Calculated properties

| formula | space group | method | result |
|---|---|---|---|
| FeNi9Pt2 | P4/mmm | DFT (r2SCAN) | energy above hull 12 meV/atom; cohesive energy 4.92 eV/atom; states at Fermi level 0.93 per eV per atom; unenhanced Sommerfeld coefficient 26.4 mJ/(mol K²); density 11.68 g/cm³; formation energy with spin-orbit coupling -0.096 eV/atom |
| Mg5Ga5Al2 | C2/m | DFT (r2SCAN) | energy above hull 73 meV/atom; cohesive energy 2.57 eV/atom; states at Fermi level 0.32 per eV per atom; unenhanced Sommerfeld coefficient 9.1 mJ/(mol K²); density 3.85 g/cm³ |